Simulation summary

| crystal | space group | method | result |
|---|---|---|---|
| tetragonal Tl$_2$AlF$_5$ | P4/mmm | r2SCAN+rVV10 | unit cell volume 141.3 Å³; number of atoms in the cell 8 |
| kesterite Cu$_2$ZnSiS$_4$ | I-4 | hybrid DFT (HSE06) | unit-cell volume (Z = 2) 293.3 Å³; volume per atom 18.33 Å³ |
| pyrochlore Gd$_2$Mn$_2$O$_7$ | - | r2SCAN+U | unit-cell volume (Z = 8) 1002 Å³; volume per atom 11.39 Å³ |
| ZrFeCoSn | F-43m | DFT (r2SCAN) | unit cell volume 249.8 Å³; number of formula units Z 4 |
| monoclinic ZrIr$_2$SSe$_5$ | Cm | rVV10 | conventional cell volume (Z = 2) 398.1 Å³ |
| tetragonal ThOS | P4/nmm | r2SCAN+rVV10 | unit cell volume (6 atoms) 106.1 Å³ |
| trigonal ZnMnTeO$_6$ | P312 | DFT (r2SCAN) | unit cell volume (9 atoms) 96.30 Å³ |
| D022 VNi$_3$ | - | MEAM (force field) | unit-cell volume 95.99 Å³; number of formula units Z 2; volume per atom 12.00 Å³ |
| tetragonal LaZn$_2$Ga$_4$ | P-4m2 | DFT-PBEsol | volume of the conventional unit cell 136.3 Å³; number of formula units Z 1 |
| tetragonal K$_2$SrI$_4$ | I-42d | r2SCAN+rVV10 | unit cell volume (Z = 4) 1100 Å³ |
| delta′-Ti$_2$N | - | PET-OMat-S (machine-learned potential) | unit cell volume 153.3 Å³; number of formula units Z 4; volume per atom 12.78 Å³ |
| tetragonal Cd$_2$BeS$_2$Te | I-4m2 | DFT-PBEsol | volume of the unit cell 281.2 Å³; number of formula units Z 2 |